Computed values

According to MACE-MPA-0 (machine-learned potential), Zn₂Mn₃O₅ (space group I4/mmm) has a unit cell volume (20 atoms) of 222.8 Å³.
According to hybrid DFT (HSE06), Cs₂SnBrI₃ (space group Immm) has a unit cell volume of 711.6 Å³ and a number of formula units Z of 2.
At the r2SCAN0 level, alpha-FeP4 (space group P21/c) shows a unit-cell volume (30 atoms) of 428.7 Å³.
At the hybrid DFT (HSE06) level, LiBO₂ (lithium metaborate) (space group C222) shows a conventional cell volume of 167.8 Å³ and a number of formula units Z of 6.
According to DFT (r2SCAN), Zr₆GaSn₂ (space group P-62m) has a conventional cell volume (9 atoms) of 200.3 Å³.
According to PET-OMat-S (machine-learned potential), Mn2PdGe (space group P4/mmm) has a volume of the conventional unit cell of 55.52 Å³ and a number of atoms in the cell of 4.
According to r2SCAN+rVV10, Sr₄SnBi₄ (space group P-43n) has a volume of the conventional unit cell of 2744 Å³ and a number of formula units Z of 8.
At the r2SCAN+rVV10 level, 3R-molybdenum diselenide shows a unit cell volume (hexagonal axes, 9 atoms) of 186.5 Å³.
According to DFT (PBEsol), InAl₅P₂As₄ (space group Pmm2) has a cell volume V (12 atoms) of 274.3 Å³.
According to DFT (PBE), δ-hafnium mononitride has a unit cell volume of 92.63 Å³ and a number of formula units Z of 4.
At the DFT (r2SCAN) level, SrLa₂Ru (space group R3m) shows a unit cell volume (hexagonal axes, 12 atoms) of 457.7 Å³.
At the r2SCAN+rVV10 level, MgAlSbTe (space group P3m1) shows a unit cell volume (Z = 1) of 124.8 Å³ and a volume per atom of 31.19 Å³.
At the r2SCAN+U+rVV10 level, Co(OH)₂ (cobaltous hydroxide) (space group C2/m) shows a cell volume (Z = 2) of 81.40 Å³.
At the r2SCAN+D4 level, trigonal Bi₂Ge₂Te₅ shows a volume of the unit cell (9 atoms) of 281.7 Å³.
At the DFT (PBEsol) level, Mg5S4Te (space group I4/m) shows a volume of the unit cell (20 atoms) of 381.6 Å³ and a volume per atom of 19.08 Å³.
According to DFT (PBEsol), K6CSe (space group P-6m2) has a unit cell volume of 270.9 Å³ and a number of formula units Z of 1.
According to DFT (PBEsol), Mg₂HgBeTe₄ (space group P3m1) has a cell volume (Z = 1) of 246.8 Å³ and a volume per atom of 30.85 Å³.
According to PET-OMat-S (machine-learned potential), TaCo₂ (space group Fd-3m) has a cell volume of 303.1 Å³ and a number of atoms in the cell of 24.
According to DFT (r2SCAN), CoPdZrO6 (space group P312) has a volume of the unit cell (9 atoms) of 95.94 Å³.
According to DFT (r2SCAN), Rb₂AgCrI₆ (space group P-3m1) has a conventional cell volume (Z = 1) of 404.8 Å³ and a volume per atom of 40.48 Å³.
At the HSEsol level, C15 HfZn2 (space group Fd-3m) shows a cell volume V of 385.0 Å³ and a number of atoms in the cell of 24.
According to DFT (LDA), zincblende magnesium selenide (space group F-43m) has a unit cell volume (8 atoms) of 207.3 Å³.
At the DFT (r2SCAN) level, KNi₂Se₂ (space group I4/mmm) shows a unit-cell volume (10 atoms) of 199.4 Å³ and a volume per atom of 19.94 Å³.
According to SOGGA, Sr5Se4Te (space group I4/m) has a cell volume (20 atoms) of 616.8 Å³.
According to rVV10, V3Mo3Sb2 (space group R32) has a conventional cell volume (hexagonal axes, Z = 3) of 387.5 Å³.
At the MACE-MPA-0 (machine-learned potential) level, Ba₂ZrTaO₆ (space group P4/mmm) shows a cell volume of 147.6 Å³, a number of atoms in the cell of 10 and a volume per atom of 14.76 Å³.
According to r2SCAN+rVV10, ScHfN₂ (space group P6₃/mmc) has a unit cell volume (8 atoms) of 90.96 Å³.
At the HSEsol level, Co₃S₄ (tricobalt tetrasulfide) (space group Fd-3m) shows a volume of the unit cell (Z = 8) of 840.6 Å³.
At the DFT (PBEsol) level, Ni₁₂Zn₃Ge (space group Im-3m) shows a cell volume V of 350.2 Å³, a number of formula units Z of 2 and a volume per atom of 10.94 Å³.
At the DFT (PBEsol) level, InGa2As3 (space group I-4m2) shows a volume of the unit cell of 293.3 Å³, a number of formula units Z of 2 and a volume per atom of 24.45 Å³.
According to DFT (PBEsol), ScMg2 (space group Cmcm) has a conventional cell volume (Z = 4) of 270.0 Å³.
According to DFT (r2SCAN), spinel lithium zinc niobate has a cell volume (28 atoms) of 308.3 Å³ and a volume per atom of 11.01 Å³.